{"compound": "CdGaSm", "space_group": "P6̄2m", "method": "r2SCAN", "average on-site force constant of Sm [N/m]": 96, "average on-site force constant of Cd [N/m]": 72, "average on-site force constant of Ga [N/m]": 88}
{"compound": "Li₂NpO₄", "space_group": "Pnma", "method": "r²SCAN+U", "computed minimum direct band gap [eV]": 2.47, "bandgap calculated with spin–orbit coupling (SOC) [eV]": 2.03}
{"compound": "Au₉Ca₂Ga₃", "space_group": "C222", "method": "r2SCAN", "average Bader volume per Ca atom [Å³]": 13.1, "average Bader volume per Au atom [Å³]": 21.9, "average Bader volume per Ga atom [Å³]": 13.6}
{"compound": "Au₂Rb₂SSe", "space_group": "Amm2", "method": "optB88-vdW", "average volume per atom [Å^3/atom]": 31.4}
{"compound": "Zr-Ta-La-O glass (cation ratio Zr:Ta:La = 74:21:5)", "method": "r²SCAN+rVV10", "remark": "a learned potential made the glass", "material density [g/cm³]": 6.258, "elastic modulus (E) [GPa]": 132.607, "average cation coordination": 6.606, "mean bond length ⟨d⟩ [Å]": 2.134, "formation energy E_f [eV atom⁻¹]": -3.532}
{"compound": "O₁₂PbRb₂Te₃", "space_group": "R3̄m", "method": "r2SCAN", "electron DOS effective mass [m_e]": 0.35, "effective density of states for electrons at T = 300 K [per cm³]": 5.2e+18, "spacing of the two lowest CBs [eV]": 3.49, "effective hole mass [m_e]": 5.3, "valence-band density-of-states effective mass [m_e]": 14, "effective density of states at the valence band edge at 300 K [per cm³]": 1.4e+21}
{"compound": "Mo₀.₅W₀.₅Te₂/HfSeS vdW heterojunction", "method": "r²SCAN+rVV10", "binding energy per unit area [meV Å⁻²]": 15.48, "interface spacing [Å]": 3.598, "interfacial dipole shift [eV]": -0.12}
{"compound": "Gd₂InO₇Sb", "space_group": "Imma", "system": "(010) surface", "method": "r2SCAN", "surface energy [J m⁻²]": 1.27}